Computed values

[r²SCAN] La₂GaSbO₇ in Imma: highest polar longitudinal frequency = 687 cm-1
[r²SCAN+U+rVV10 and HSE06] Mn(H₂PO₄)₂·2H₂O in P2₁/c: highest polar longitudinal frequency = 3410 cm-1
[r²SCAN] Ag₂TeO₃ in P2₁/c: highest polar longitudinal frequency = 699 cm-1
[PBEsol+U] layered perovskite Sr₂VO₄: highest polar longitudinal frequency = 701 cm-1
[r²SCAN and r²SCAN+rVV10] Sn₃WO₆ in C2/c: highest polar longitudinal frequency = 905 cm-1
[r²SCAN] Cu₂CdSiTe₂S₂ in C2: highest polar longitudinal frequency = 483 cm-1
[r²SCAN and HSE06] orthorhombic perovskite CuSeO₃: highest polar longitudinal frequency = 844 cm-1
[r²SCAN+U and HSE06] Ba₂FeSbO₆ in Fm3̄m: highest polar longitudinal frequency = 679 cm-1
[r²SCAN] RhAsSe in P2₁3: highest polar longitudinal frequency = 290 cm-1
[r²SCAN] SrTiTeO6 in P-31c: highest polar longitudinal frequency = 736 cm-1
[r²SCAN] Y2OS2 in P21/c: highest polar longitudinal frequency = 502 cm-1
[r²SCAN] Ba₂RuO₅ in I4mm: highest polar longitudinal frequency = 941 cm-1
[r²SCAN] KYHP3O10 in P-1: highest polar longitudinal frequency = 2836 cm-1
[r²SCAN and r²SCAN+rVV10] 3R-MoSe2 in R3m: highest polar longitudinal frequency = 354 cm-1
[r²SCAN] GaAlO3 in Pna21: highest polar longitudinal frequency = 852 cm-1
[r²SCAN+U and HSE06] NiSb₂F₈ in C2/c: highest polar longitudinal frequency = 643 cm-1
[r²SCAN and r²SCAN+rVV10] AlSiTe₃ in P3̄1m: highest polar longitudinal frequency = 375 cm-1
[r²SCAN+U and HSE06] FeCO₃ in C2/c: highest polar longitudinal frequency = 1577 cm-1
[r²SCAN] Ho2SiO4S in Pbcm: highest polar longitudinal frequency = 1022 cm-1
[r²SCAN] (H3O)LiSO4 in Pna21: highest polar longitudinal frequency = 3019 cm-1
[r²SCAN and HSE06] spinel Lu₂MnS₄: highest polar longitudinal frequency = 342 cm-1
[r²SCAN] α-SnF₂: highest polar longitudinal frequency = 509 cm-1
[r²SCAN and r²SCAN+rVV10] InGaTe₃ in Cc: highest polar longitudinal frequency = 228 cm-1
[r²SCAN+U and HSE06] BaNi(SeO₄)₂ in R3̄: highest polar longitudinal frequency = 910 cm-1